- NiPtAg2Cu4 in P4/mmm: EAM (force field) volume of the conventional unit cell (16 atoms) 217.2 Å³
- DyZrPd6 in Fm-3m: DFT-r2SCAN conventional cell volume (Z = 4) 526.4 Å³
- AlAs in P4$_{2}$/mnm, tetragonal: DFT-r2SCAN conventional cell volume 191.6 Å³, number of atoms in the cell 8
- La$_{3}$In$_{4}$Ge$_{2}$ in C2/m, monoclinic: DFT-r2SCAN unit-cell volume (Z = 2) 502.0 Å³
- HfZrCrN$_{3}$ in Imm2, orthorhombic: DFT-PBE (remark: doubtful) cell volume V 132.2 Å³, number of formula units Z 2
- beta-Li$_{3}$PO$_{4}$: BLYP volume of the conventional unit cell 164.6 Å³, number of atoms in the cell 16
- Cd$_{2}$PbZnSe$_{4}$ in I-42m, tetragonal: DFT-HSE06 unit cell volume (Z = 2) 475.8 Å³
- Ga$_{8}$P$_{7}$As in Cm, monoclinic: DFT-PBE unit cell volume 677.7 Å³, number of formula units Z 2, volume per atom 21.18 Å³